First-principles data

Task: estimate the r2SCAN meta-GGA result for tetragonal Fe3B (I-4, tetragonal).
Answer: unit cell volume (32 atoms) 314.6 Å³

Task: estimate the SCAN+rVV10 result for tetragonal Y2BiO2 (I4/mmm, tetragonal).
Answer: unit cell volume (Z = 2) 198.4 Å³

Task: estimate the HSE06 hybrid DFT result for trigonal Rb2CuAgC4 (P-3m1, trigonal).
Answer: unit cell volume (Z = 1) 260.6 Å³

Q: What does r2SCAN+rVV10 give for NaCl-type CsBr?
A: The unit cell volume is 376.8 Å³ and the number of atoms in the cell is 8.

Q: What does DFT (PBEsol) give for monoclinic Ru10SiGe (C2/m, monoclinic)?
A: The unit cell volume is 322.4 Å³ and the number of formula units Z is 2.

Q: What does BEEF-vdW give for As2SeSBr2 (Pm)?
A: The unit cell volume (6 atoms) is 174.9 Å³.

Task: estimate the SevenNet-l3i5 (machine-learned potential) result for ZnWO4 (P2/c).
Answer: unit cell volume (Z = 2) 138.8 Å³

Q: What does r2SCAN+rVV10 give for CaIn2S4 (P-3m1)?
A: The unit cell volume (Z = 1) is 178.6 Å³.

Q: What does r2SCAN meta-GGA give for monoclinic CsC4Bi2Se (P2/m, monoclinic)?
A: The unit cell volume (Z = 2) is 389.9 Å³.

Task: estimate the optB88-vdW result for face-centered cubic Zr.
Answer: unit cell volume 92.31 Å³ and number of atoms in the cell 4

Q: What does MACE-MPA-0 (machine-learned potential) give for tetragonal TaRuCoAl (P4mm, tetragonal)?
A: The unit cell volume (4 atoms) is 55.97 Å³.

Task: estimate the PET-MAD-S 1.6 (machine-learned potential) result for orthorhombic CuSbTe2 (Cmmm, orthorhombic).
Answer: unit cell volume (Z = 2) 205.0 Å³

Q: What does WC give for tetragonal NaZn2GaO4 (I-42m, tetragonal)?
A: The unit cell volume (Z = 2) is 196.1 Å³ and the volume per atom is 12.26 Å³.

Task: estimate the PET-OMat-S (machine-learned potential) result for monoclinic ZnBr3 (C2, monoclinic).
Answer: unit cell volume (Z = 4) 608.7 Å³ and volume per atom 38.05 Å³

Q: What does DFT (PBEsol) give for cubic PtS (Fm-3m, cubic)?
A: The unit cell volume (Z = 4) is 123.0 Å³ and the volume per atom is 15.38 Å³.

Q: What does r2SCAN meta-GGA give for tetragonal ZrIrPtZn (I-4m2, tetragonal)?
A: The unit cell volume is 127.4 Å³, the number of formula units Z is 2 and the volume per atom is 15.93 Å³.

Q: What does HSE06 hybrid DFT give for Sr3Ga8Sn(SeO3)16 (P1)?
A: The unit cell volume (76 atoms) is 1062 Å³ and the volume per atom is 13.98 Å³.

Q: What does PET-MAD-S 1.6 (machine-learned potential) give for Ba2CuAgAs2 (Amm2)?
A: The unit cell volume (Z = 4) is 739.3 Å³.

Q: What does r2SCAN+rVV10 give for monoclinic RuO(NO3)2 (C2/m, monoclinic)?
A: The unit cell volume is 256.8 Å³, the number of formula units Z is 2 and the volume per atom is 12.84 Å³.

Task: estimate the r2SCAN meta-GGA result for tetragonal LiTi2Al3 (P4/mmm, tetragonal).
Answer: unit cell volume (Z = 1) 93.84 Å³ and volume per atom 15.64 Å³

Task: estimate the MACE-MPA-0 (machine-learned potential) result for trigonal GaSiO3 (P-31m, trigonal).
Answer: unit cell volume 117.9 Å³ and number of formula units Z 2

Q: What does MACE-MPA-0 (machine-learned potential) give for trigonal TaW5N6 (P3m1, trigonal)?
A: The unit cell volume (12 atoms) is 143.0 Å³.

Q: What does r2SCAN meta-GGA give for tetragonal Y2Rh5InGe2 (P4/mbm, tetragonal)?
A: The unit cell volume (Z = 2) is 343.4 Å³.

Q: What does HSE06 hybrid DFT give for Zr4Ta4AgAu3 (I4mm)?
A: The unit cell volume is 460.5 Å³ and the number of atoms in the cell is 24.